InWO4 (indium tungsten oxide) in P-1 by r2SCAN => bulk modulus 186 GPa
KHBr2 in I4/mcm, under +4.5% shear between [001] and [100] by PBEsol => mean electron effective mass 0.34 m_e
intermetallic ScZrCo2 in P4/mmm by r2SCAN => states at the Fermi level 0.41 per eV per atom
Ta6Ru6AsTe23 in Cm, (100) surface, slab: large by RPBE => adsorption energy of CO by RPBE -0.01 eV
Ba2Fe2P2N in C2/m by r2SCAN => elastic constant (C46) 5.3 GPa
MnPd4Sb (manganese palladium antimonide) in C2/m by r2SCAN => states at the Fermi level per eV per atom of its element (Mn 3d) 0.25, states at the Fermi level per eV per atom of its element (Pd 4d) 0.31, states at the Fermi level per eV per atom of its element (Sb 5s) 0.098, states at the Fermi level per eV per atom of its element (Sb 5p) 0.52
ZrSnSeS3 in Pmn21 by r²SCAN+rVV10 => energy above hull 79 meV/atom, cohesive energy 4.62 eV/atom, density 4.41 g/cm³, formation energy with spin-orbit coupling -1.057 eV/atom
TiCuGe (titanium copper germanide) in Pnma, isolated Nb solute atom by r2SCAN (remark: it replaces Ti; with a chemical potential of -1.38 eV for the replaced atom) => heat of solution from its element -0.93 eV
non-crystalline Se68Sb22Ge10 by a learned potential => density 4.743 g/cm³, number density 32.552 atoms/nm³
intermetallic BaSr3Ni in I4mm by r²SCAN+rVV10 => states at the Fermi level 0.65 per eV per atom
BaHgZn2 in R3m by HISS => volume 27 Å³/atom
c-boron arsenide by r²SCAN, without spin-orbit coupling, over all directions => mean electron effective mass 0.30 m_e